platinum diselenide/molybdenum ditelluride van der Waals heterostructure / r2SCAN+rVV10 with HSE06 band edges (remark: this method failed a lab check: barrier for holes) / VBM of MoTe<sub>2</sub> relative to PtSe<sub>2</sub> 0.644 eV
Cu3Co3S8 (space group R-3m) / r2SCAN / Co–S nearest-neighbor distance 2.24 Å / Cu–S nearest-neighbor distance 2.24 Å
hexagonal Hf<sub>3</sub>Rh<sub>2</sub>IrGa<sub>3</sub> (space group P-62m) / r2SCAN / ρλ product along the least favorable axis 35.9 ×10⁻¹⁶ Ω m²
Ti2BN (space group Cmcm) / r2SCAN / calculated energy gap 0.00 eV
monoclinic ZrO2 (space group P21/c), Ca on Zr's site next to Sr on Zr's site / r2SCAN (remark: the host may rearrange around Ca_Zr–Sr_Zr(0)) / metastable charge-state transition level (0/-) referenced to the VBM 0.85 eV
Cs3BaSr2Cl9 (space group P-3m1) / r2SCAN+rVV10 / Sr–Cl nearest-neighbor distance 2.80 Å / Ba–Cl nearest-neighbor distance 2.98 Å / Cs–Cl nearest-neighbor distance 3.72 Å
rhombohedral Ti<sub>2</sub>Nb<sub>2</sub>C<sub>3</sub>N (space group R-3m) / r2SCAN / volume 10.6 A^3/atom
monoclinic CsNaCd<sub>3</sub>O<sub>4</sub> (space group Cm) / HSE06 / calculated energy gap 1.97 eV
rhombohedral Ca<sub>3</sub>CoScO<sub>6</sub> (space group R-3c) / r2SCAN+U / rms displacement of O along c at 298 K 0.068 Å / 298 K rms displacement ⟨u_⊥c²⟩^(1/2) of oxygen atoms 0.078 Å
CaI2 on GeI2 / r2SCAN+rVV10 / E<sub>b</sub> 8.50 meV/Å^2 / interlayer spacing 3.82 Å / interface dipole -0.0139 eV
Cs5TaS4Br2 (space group Amm2) / r2SCAN+rVV10 / CBM effective mass 1.70 m_0
orthorhombic AgCu<sub>2</sub> (space group Cmcm), [100]–[010] shear strain: +4.5% / r2SCAN / electronic density of states near the Fermi level (within about 0.2 eV) 0.289 states/eV per atom / strain energy 5.142 meV atom⁻¹ / shear stress 2.699 GPa
cubic Zr<sub>6</sub>PdIn (space group Pm-3) / r2SCAN / net magnetization 0.05 μB/atom
monoclinic La<sub>2</sub>GdB<sub>10</sub>O<sub>19</sub> (space group C2) / r2SCAN / E<sub>hull</sub> 42 meV atom⁻¹ / cohesive energy 6.88 eV per atom / D<sub>calc</sub> 4.27 g/cc
Ca2Pd4Al3 (space group Cmce) / r2SCAN / net magnetization 0.00 μB/atom
orthorhombic BaGa<sub>2</sub>Se<sub>4</sub> (space group Cccm) / r2SCAN+rVV10 shifted to the HSE06 gap / static refractive index n(0) 2.36 / electronic contribution to the dielectric constant 5.58 / refractive index at 589 nm 2.49 / optical anisotropy Δn in the long-wavelength limit 0.158 / birefringence at 589 nm 0.185 / Abbe number 14